crystal & space group & theory & result \\
\hline
anti-La2O3-type magnesium nitride & - & PBEsol & cell volume V 57.52 Å³; number of formula units Z 1 \\
CsKI2 & P-3m1 & PBEsol & volume of the conventional unit cell 198.5 Å³; number of formula units Z 1 \\
TaNbN2 & Amm2 & PBE & volume of the conventional unit cell 175.0 Å³; number of formula units Z 4; volume per atom 10.94 Å³ \\
Li2MgSnSe4 & P2/m & r2SCAN+rVV10 & unit cell volume (Z = 1) 163.7 Å³ \\
NaEu2AlP2 & Ibam & PBE+U & unit cell volume (Z = 4) 624.0 Å³; volume per atom 26.00 Å³ \\
KInMo2O8 & P-3m1 & rMS-RPBEl & cell volume V 239.3 Å³; number of formula units Z 1 \\
Cd3SbCl3 & Pm & r2SCAN+rVV10 & cell volume V (7 atoms) 223.7 Å³ \\
LiNiI4 & P2/m & rev-vdW-DF2 & cell volume 175.0 Å³; number of formula units Z 1 \\
Ti2WGe6 & C222 & MACE-MPA-0 (machine-learned potential) & conventional cell volume 284.0 Å³; number of atoms in the cell 18 \\
V2B & P42/mnm & r²SCAN & unit cell volume (6 atoms) 71.70 Å³ \\
MgSbS2Cl & C2/m & mBEEF & unit cell volume 471.2 Å³; number of formula units Z 4; volume per atom 23.56 Å³ \\
Zr2HfS4Se2 & Cm & r2SCAN+D3(BJ) & unit-cell volume 423.7 Å³; number of atoms in the cell 18 \\
monocalcium phosphate & P-1 & r²SCAN & cell volume 300.0 Å³; number of atoms in the cell 30 \\
ScTiRuCo & P4mm & PBEsol & unit cell volume 57.27 Å³; number of formula units Z 1 \\
Mo2As3P & Cm & r²SCAN & volume of the unit cell 195.8 Å³; number of atoms in the cell 12 \\
Ba2SeTe & P4/mmm & r²SCAN & unit-cell volume 162.2 Å³; number of formula units Z 1; volume per atom 40.55 Å³ \\
GeSi5 & C2/m & PBE & unit-cell volume (Z = 4) 502.4 Å³; volume per atom 20.93 Å³ \\
Sr2ZrSnO6 & C2/m & rigid-ion Morse (force field) & unit cell volume 274.9 Å³; number of atoms in the cell 20 \\
TiSi7C8 & P3m1 & r²SCAN & conventional cell volume 170.7 Å³; number of atoms in the cell 16 \\
L12 MnPt3 & Pm-3m & revPBE & unit cell volume 61.64 Å³; number of atoms in the cell 4 \\
KVN2 & Cmce & r²SCAN & cell volume V (32 atoms) 547.2 Å³ \\
K2AgF6 & I4/mmm & r2SCANh & volume of the conventional unit cell 281.9 Å³; number of atoms in the cell 18; volume per atom 15.66 Å³ \\
CoSnSb2 & R3m & LDA & unit-cell volume (hexagonal axes) 319.6 Å³; number of atoms in the cell 12 \\
wurtzite zinc telluride & - & Stillinger-Weber (force field) & cell volume V 113.5 Å³; number of formula units Z 2; volume per atom 28.39 Å³ \\